Calculated properties

Within r2SCAN+rVV10, K3NbO2S2 (Fmm2) is found to have a me* (DOS) of 2.7 m_e, a conduction-band effective DOS at 300 K of 1.1e+20 per cm³, a splitting between the lowest and second-lowest conduction bands of 0.33 eV, a mh* of 1.4 m_e, a valence band DOS mass of 2.2 m_e and a VB effective density of states at 300 K of 8.3e+19 per cm³.